DFT results

Compound & Space group & Method & Remark & Result \\
\hline
rhombohedral Y$_{2}$Cu$_{2}$Se & R$\bar{3}$m, rhombohedral & r2SCAN+D4 & - & total spin moment 0.00 μB per formula unit \\
orthorhombic MnFeIr$_{2}$Co$_{2}$In$_{2}$ & I222, orthorhombic & DFT-PBEsol & another spin order may be lower & magnetic moment per formula unit 9.01 μB \\